Calculated properties

Compound & Symmetry & Theory & Result \\
\hline
Hf$_2$Fe$_9$Al$_8$ & R$\bar{3}$m & r2SCAN & mean Bader basin volume (Hf) 15.0 Å³; mean Bader basin volume (Fe) 17.5 Å³; mean Bader basin volume (Al) 9.6 Å³ \\
Ra$_2$EuB$_6$O$_{12}$ & R$\bar{3}$ & r2SCAN & mean Bader basin volume (Ra) 28.9 Å³; mean Bader basin volume (Eu) 18.8 Å³; mean Bader basin volume (B) 1.7 Å³; mean Bader basin volume (O) 16.7 Å³ \\
Mg3Rh2Ga2 & R-3m & r2SCAN & mean Bader basin volume (Mg) 6.2 Å³; mean Bader basin volume (Rh) 29.1 Å³; mean Bader basin volume (Ga) 18.8 Å³ \\
C30H34 & P-1 & r2SCAN+rVV10 & mean Bader basin volume (C) 9.6 Å³; mean Bader basin volume (H) 6.9 Å³ \\
CdInI$_3$ & C2/m & r2SCAN+rVV10 & mean Bader basin volume (Cd) 22.3 Å³; mean Bader basin volume (In) 33.5 Å³; mean Bader basin volume (I) 47.2 Å³ \\
MgSnO$_3$ (magnesium metastannate) & I4/mcm & r2SCAN & mean Bader basin volume (Mg) 6.2 Å³; mean Bader basin volume (Sn) 9.2 Å³; mean Bader basin volume (O) 14.5 Å³ \\
Y3Ni8Ga & R3m & r2SCAN & mean Bader basin volume (Y) 14.0 Å³; mean Bader basin volume (Ni) 14.2 Å³; mean Bader basin volume (Ga) 16.1 Å³ \\
Rb$_3$KCe$_2$Se$_6$ & C2/m & r2SCAN+rVV10 & mean Bader basin volume (Rb) 29.5 Å³; mean Bader basin volume (K) 20.9 Å³; mean Bader basin volume (Ce) 20.2 Å³; mean Bader basin volume (Se) 40.9 Å³ \\
SrCuZn$_6$ & P4/mmm & r2SCAN & mean Bader basin volume (Sr) 19.0 Å³; mean Bader basin volume (Cu) 15.3 Å³; mean Bader basin volume (Zn) 18.5 Å³ \\
TaW8Mo3 & C2/m & r2SCAN & mean Bader basin volume (Ta) 14.1 Å³; mean Bader basin volume (W) 16.6 Å³; mean Bader basin volume (Mo) 15.0 Å³ \\
Cr2Al & P-3m1 & r2SCAN & mean Bader basin volume (Cr) 14.2 Å³; mean Bader basin volume (Al) 11.9 Å³ \\
Rh$_4$Zn$_3$In & R$\bar{3}$m & r2SCAN & mean Bader basin volume (Rh) 16.7 Å³; mean Bader basin volume (Zn) 10.8 Å³; mean Bader basin volume (In) 13.7 Å³ \\